HfTe (P-6m2, no. 187) by r2SCAN → cell volume 46.89 Å³, number of atoms in the cell 2
MgS (F-43m) by PET-OMat-S (machine-learned potential) → conventional cell volume 184.8 Å³, number of atoms in the cell 8, volume per atom 23.10 Å³
RhHgCd (I4/mmm) by r2SCAN → conventional cell volume (Z = 4) 251.6 Å³
BaSrHfPbO6 (F-43m) by PBE → cell volume V (Z = 4) 609.4 Å³
Fe7Ru (P-6m2) by rev-vdW-DF2 → volume of the conventional unit cell 84.05 Å³, number of formula units Z 1
Sn2NbTa3O12 (P1, no. 1) by PBEsol → cell volume V (18 atoms) 232.0 Å³
Ga4Sb2O9 (Pbam, no. 55) by r2SCAN → volume of the unit cell 383.7 Å³, number of atoms in the cell 30
Mo2TiHf5N4 (C2, no. 5) by r2SCAN → volume of the conventional unit cell (24 atoms) 342.8 Å³
Sb5B22N22H2Br7F2 (P1, no. 1) by r2SCAN+rVV10 → cell volume 863.4 Å³, number of atoms in the cell 60
VMn2O6 (P4_2/mnm, no. 136) by B3LYP → volume of the unit cell 171.4 Å³, number of formula units Z 2
Cr2MoNbC2 (Pm, no. 6) by rMS-RPBEl → unit cell volume (6 atoms) 68.90 Å³, volume per atom 11.48 Å³
NbTaC2 (P4/mmm, no. 123) by r2SCAN → conventional cell volume 44.71 Å³, number of formula units Z 1, volume per atom 11.18 Å³
GeSi2 (P3m1) by PBEsol → unit cell volume 125.0 Å³, number of formula units Z 2
Ta4CaSe8 (R-3m, no. 166) by r2SCAN → volume of the conventional unit cell (hexagonal axes) 937.2 Å³, number of atoms in the cell 39
NiTe2 (Pnnm) by PBEsol → unit cell volume 131.4 Å³, number of atoms in the cell 6, volume per atom 21.89 Å³
Nb5Si3 (I4/mcm) by rVV10 → unit cell volume (Z = 4) 526.4 Å³, volume per atom 16.45 Å³
TaPdIn (Cmcm) by PBEsol → volume of the conventional unit cell 207.9 Å³, number of atoms in the cell 12
In2Tl2Ba (I4/mmm, no. 139) by r2SCAN → unit cell volume (Z = 2) 318.2 Å³
AlBaP2O8 (P-3m1, no. 164) by LDA → unit cell volume (Z = 1) 155.3 Å³, volume per atom 12.94 Å³
AlLiTeSe (Pna2_1, no. 33) by HSE06+D3 → cell volume (16 atoms) 396.6 Å³
ZnSe (P63mc) by PBEsol+D3(BJ) → volume of the conventional unit cell (Z = 10) 435.5 Å³
NbLaMg2O6 (C2/m, no. 12) by MACE-MPA-0 (machine-learned potential) → volume of the unit cell (Z = 2) 278.0 Å³
Hg2Zn2STe3 (P1) by PET-OMat-S+D3(BJ) (machine-learned potential) → conventional cell volume 233.5 Å³, number of formula units Z 1
Zn3MgO4 (R3m, no. 160) by rigid-ion Morse (force field) → cell volume (hexagonal axes) 282.4 Å³, number of formula units Z 3, volume per atom 11.77 Å³
Nb2Pb2BaO8 (R3m, no. 160) by r2SCAN → volume of the conventional unit cell (hexagonal axes) 664.5 Å³, number of atoms in the cell 39, volume per atom 17.04 Å³
TiTa4Mo (P-1) by r2SCAN → cell volume 104.5 Å³, number of atoms in the cell 6
IrCoNi4Al6 (I4mm) by PET-OMat-S (machine-learned potential) → unit cell volume 295.8 Å³, number of atoms in the cell 24
Zn2Pt2La (Fmmm, no. 69) by PET-MAD-S 1.6 (machine-learned potential) → cell volume V 387.8 Å³, number of formula units Z 4
ZnCdSSe (Amm2, no. 38) by LDA → conventional cell volume 157.4 Å³, number of atoms in the cell 8, volume per atom 19.68 Å³
LaLiPo2 (P-3m1, no. 164) by r2SCAN+rVV10 → volume of the unit cell (4 atoms) 134.5 Å³
GaHgCl (P-1, no. 2) by r2SCAN+rVV10 → unit cell volume 161.8 Å³, number of formula units Z 2
GaTlNa2Se6 (Cm, no. 8) by PET-OMat-S (machine-learned potential) → volume of the conventional unit cell 581.3 Å³, number of formula units Z 2, volume per atom 29.06 Å³